First-principles data

LaCu₂GaSi [I4mm, no. 107] by r2SCAN meta-GGA → incompressibility 103 GPa
Fe5CoPd4 [Cmmm] by EAM (force field) → incompressibility 168 GPa
PdAlF6 [P-1] by r2SCAN meta-GGA → incompressibility 48 GPa
YSc₂CuAl₃Ge₂ [Amm2, no. 38] by r2SCAN meta-GGA → incompressibility 97 GPa
NaBi₃S₅ [C2/c, no. 15] by r2SCAN+rVV10 → incompressibility 40 GPa
Mn₆Si [R-3m, no. 166] by SevenNet-l3i5 (machine-learned potential) → incompressibility 196 GPa
Sm₂Pd₂Cd [P4/mbm, no. 127] by r2SCAN meta-GGA → incompressibility 84 GPa
Sr₃Zn₂Si₄ [C2/m, no. 12] by r2SCAN meta-GGA → incompressibility 59 GPa
Gd2Pt [Pnma] by r2SCAN meta-GGA → incompressibility 70 GPa
Y3IrO6 [R-3] by r2SCAN meta-GGA → incompressibility 104 GPa
K₂Cu₅(OH)₄Cl₈·2H₂O [Pc, no. 7] by r2SCAN meta-GGA → incompressibility 24 GPa
FeCoB [Pmma] by r2SCAN meta-GGA → incompressibility 251 GPa
orthorhombic antiperovskite Ba₃GeO by r2SCAN meta-GGA → incompressibility 40 GPa
ordered ZrGe₀.₅Si₀.₅Te [P-4m2, no. 115] by r2SCAN+rVV10 → incompressibility 52 GPa
Ti5Sn2Si [I4/mcm] by r2SCAN meta-GGA → incompressibility 121 GPa
C₂₂H₂₈Cd₂Cl₂N₄O₆ [P-1, no. 2] by r2SCAN+rVV10 → incompressibility 12 GPa